Simulation summary

Task: estimate the rigid-ion Morse (force field) result for MgZn3O4 (P3m1) (+1.5% uniaxial strain along [0001]).
Answer: energy relative to the unstrained cell 0.750 meV/atom and uniaxial stress, positive in tension 1.425 GPa

Task: estimate the DFT (PBEsol) result for ScAlN2 (R-3m) (-2.4% uniaxial strain along [11-20], other dimensions held).
Answer: energy relative to the unstrained cell 9.001 meV/atom and uniaxial stress, positive in tension -12.34 GPa

Q: What does r²SCAN+D3(BJ) give for Ba2LaTaO6 (#12) (ε_biax = -3% in the (001) plane)?
A: The energy relative to the unstrained cell is 17.02 meV/atom and the mean in-plane stress, positive in tension is -5.778 GPa.

Q: What does r2SCAN meta-GGA give for orthorhombic iron diselenide (+3% (010) biaxial strain, out-of-plane dimension fixed)?
A: The energy relative to the unstrained cell is 27.33 meV/atom and the mean in-plane stress, positive in tension is 8.358 GPa.

Q: What does r²SCAN+rVV10+SOC give for AcZn2VN4 (#121) (+2% [001] uniaxial strain, lateral dimensions fixed)?
A: The energy relative to the unstrained cell is 2.394 meV/atom and the uniaxial stress, positive in tension is 2.839 GPa.

Task: estimate the PET-MAD-S 1.6 (machine-learned potential) result for LiTaIrAl (#216) (ε_biax = +4.5% in the (001) plane).
Answer: energy relative to the unstrained cell 39.46 meV/atom and mean in-plane stress, positive in tension 9.481 GPa

Q: What does PET-MAD-S 1.6 (machine-learned potential) give for Ni2PtAl3 (P3m1) (+1% biaxial strain in the (10-10) plane, other dimensions held)?
A: The energy relative to the unstrained cell is 2.942 meV/atom and the mean in-plane stress, positive in tension is 3.410 GPa.

Task: estimate the MACE-MPA-0 (machine-learned potential) result for CoCu3Al6 (#156) (uniaxial strain ∥ [1-100]: -0.5%).
Answer: energy relative to the unstrained cell 0.191 meV/atom and uniaxial stress, positive in tension -0.854 GPa